Task: estimate the MACE-MPA-0 (machine-learned potential) result for HfTaIn4 (P4/mmm).
Answer: conventional cell volume (6 atoms) 134.7 Å³ and volume per atom 22.45 Å³

Q: What does r²SCAN give for BaAl2Si2 (I4/mmm)?
A: The conventional cell volume is 230.2 Å³ and the number of atoms in the cell is 10.